luzonite-type InGa3P4(100) surface (space group P-43m), terminated by a half layer of Ga over 2 P by r2SCAN → outward relaxation of surface Ga atoms relative to the slab center -1.09 Å
rocksalt erbium arsenide by r2SCAN (remark: metallic, and in good metals electrons carry most of the heat) → K/G 1.39, longitudinal sound velocity 4.46 km/s, transverse sound velocity 2.70 km/s, average speed of sound 2.98 km/s, ΘD 309 K, glass limit of κ_lat 0.66 W/(m·K)
BaLu2O4(001) surface (space group Pnma), terminated by O over BaO by r2SCAN → calculated surface electronic gap 2.90 eV
La8Zn2Ga (space group C2/m) by r2SCAN → elastic modulus c11 57.4 GPa, elastic modulus c12 16.9 GPa, elastic modulus c13 33.8 GPa, elastic modulus c22 51.6 GPa, elastic modulus c23 31.7 GPa, elastic modulus c33 48.4 GPa
GaBNAs (space group Amm2) by rev-vdW-DF2 → softest optical mode frequency at q = 0 (negative if unstable) 152.7 cm⁻¹
Rb2LiSbCl6 (space group Fm-3m) by r²SCAN+rVV10 shifted to the HSE06 gap → threshold energy for direct absorption of 10 per micrometer 4.21 eV, α_dir(589 nm) 0.00 per μm, ideal PCE at 0.5 μm absorber thickness (direct transitions only) 0.0 %
Zr6MnTe2(0001) surface (space group P-62m), terminated by Zr3Te2 over Zr3Mn by r2SCAN → vacuum work function 3.50 eV
Co2PuBr8 (space group C2/m) by r²SCAN+U+rVV10 → calculated Eg (direct) 0.40 eV, calculated band gap including spin-orbit coupling 0.41 eV
gadolinium pyrosilicate (space group C2/m) by r2SCAN → bulk modulus B 141 GPa
PbZnTe2 (space group R3m) by PET-OMat-S+D3(BJ) (machine-learned potential) → elastic stiffness coefficient c44 6.27 GPa, ν (Hill average) 0.313
Zr2BBr2 (space group R-3m) by r²SCAN+rVV10 → width of the hyperbolic region 0.81 eV, average interband contribution to Im(ε) in the 800–2500 nm range 1.6
TaCoRuPt (space group Pmmm) by r2SCAN → calculated band gap including spin-orbit coupling 0.00 eV
InTe3 (space group Cmcm) by r²SCAN+rVV10 → reflectance at a wavelength of 450 nm 58 %, reflectance at a wavelength of 550 nm 64 %, reflectance at a wavelength of 633 nm 66 %, reflectance at a wavelength of 650 nm 66 %
LaYRh2Ga2 (space group P-3m1) by r2SCAN → principal EFG component Vzz at the La site -12.4 ×10²¹ V/m², EFG asymmetry parameter η at the La site 0.00, size of the La NMR quadrupolar coupling CQ 61.8 MHz, La NQR frequency ν_NQR (highest line) 13.2 MHz, principal EFG component Vzz at the Y site -3.66 ×10²¹ V/m², EFG asymmetry parameter η at the Y site 0.00
Sr3MoO6 (space group C2/m) by r2SCAN → principal EFG component Vzz at the Mo site -1.19 ×10²¹ V/m², EFG asymmetry parameter η at the Mo site 0.87, size of the Mo NMR quadrupolar coupling CQ 0.631 MHz, Mo NQR frequency ν_NQR (highest line) 0.170 MHz
NaU3O5S3 (space group P-62m) by HSE06 → calculated Eg (direct) 1.85 eV